Simulation summary

At the r2SCAN+rVV10 level, BaCu<sub>2</sub>Sb<sub>3</sub> [#139] shows an EFG V<sub>zz</sub> (Ba) of 1.70 ×10²¹ V/m², an electric field gradient asymmetry η at the barium nucleus of 0.00, an unsigned quadrupole coupling constant (QCC) of Ba of 9.70 MHz and a frequency of the uppermost Ba NQR line of 4.85 MHz.

At the r2SCAN level, LaPd<sub>6</sub>Cu<sub>6</sub> [#71] shows a real part of the relative permittivity at 633 nm of -4.5 and an Im(ε) at 633 nm of 19.

According to r2SCAN, Sr<sub>2</sub>Pd<sub>4</sub>As<sub>3</sub>Bi [#115] has a near-Fermi-level density of states (DOS, window half-width ≈ 0.2 eV) of 0.493 states/eV per atom.

According to r2SCAN, WRu2Ag [Ama2] has a ρ<sub>calc</sub> of 13.94 g/cm³, a mean distance to the closest neighbouring atom of 2.674 angstrom, a lattice constant a of 4.443 angstrom, a b-axis length of 9.687 angstrom, a cell parameter along the c axis of 5.468 angstrom and a mean bond length between the Ag site and its 12 nearest neighbours of 2.760 angstrom.